First-principles data

crystal & symmetry & case & functional & remark & result \\
\hline
V2Si2O7 & P-1 & - & HSE06 & - & computed minimum direct band gap 3.26 eV \\
Ni3Lu2Si5 & Ibam & - & r²SCAN & - & unscreened intraband plasma energy 3.42 eV; minimum unscreened plasma energy over polarizations 2.83 eV; lowest plasmon energy 18.44 eV; αs (opaque sample) 45 %; visible light transmittance of a 10 nm film 25 %; hyperbolic bandwidth 0.00 eV \\
β-gallium sesquioxide & C2/m & pair made of S at the O position and S at the O position & PBE0 & S_O–S_O(+4) may not be converged; the host may rearrange around S_O–S_O(+4) & (4+/2+) level relative to the valence band maximum 1.08 eV \\
ScAsSe & Pnma & (001) facet, slab thickness = 4.5 Å & LDA & - & CBM depth below vacuum 5.40 eV \\
W2Ba3O9 & R-3c & (01-12) facet & r²SCAN+rVV10 & - & surface EA (semi-local DFT) 2.49 eV; surface ionisation energy I at the semilocal level 6.40 eV \\
D019 WIr3 & P63/mmc & Ru substituting for Ir, 1 in 18 & PET-OMat-S (machine-learned potential) & - & substitution energy E_sub 0.05 eV \\
Zr3Ba2O8 & C2/m & - & r²SCAN & - & optical permittivity ε_opt 3.74; vibrational part of the static dielectric constant 13.7; refractive index (RI) 1.93; refractive index anisotropy (Δn) 0.146; reflectance R (hν < Eg) 0.101; αe 24.7 Å³ per formula unit \\
barium tellurite & P21/c & - & r²SCAN+rVV10 & - & dNN(Te–O) 1.88 Å; dNN(Ba–O) 2.65 Å \\
AlGaO3 & R32 & - & r²SCAN & signs depend on the cell's orientation & Pockels tensor component r41 0.07 pm/V \\
Nb2Se2S & P21/m & - & r²SCAN & - & Re εr at 633 nm wavelength 10; imaginary relative permittivity (2nk) at 633 nm 9.4 \\
NiMn2Ti3P6O24 & R3 & - & r²SCAN+U & - & constant-volume specific heat (Cv, 298 K) 0.667 J g⁻¹ K⁻¹ \\
Cu3Au-type Mn3Ge & - & dilute Si dopant & r²SCAN & it replaces Ge & ΔH_sol at saturation 0.20 eV; solute relaxation volume -4.4 Å³ per solute atom \\
InCo4Sc5 & P4/mmm & - & r²SCAN & - & absorptive part of the interband relative permittivity at 3 eV 17; absorptive part of the interband relative permittivity at 5 eV 9.4 \\
CaAuF4 & I4/mcm & - & r²SCAN & - & highest spin moment in any atom-centred sphere 0.59 μB; energy of the most stable non-altermagnetic spin configuration with respect to the most stable altermagnetic one -6.9 meV per magnetic atom \\
Sr5Al2F16 & Ccce & - & r²SCAN & - & formation energy per atom -4.13 eV atom⁻¹ \\
α-quartz SiO2 & P3221 & C on Si's site next to interstitial Li & HSE06 & C_Si–Li_i can rearrange into a lower defect; some electrons of C_Si(-2) may be the host's own; the host may rearrange around C_Si(-2); the host may rearrange around Li_i(-1) & complex binding energy (Fermi energy at the conduction band edge, positive means attraction) 1.77 eV \\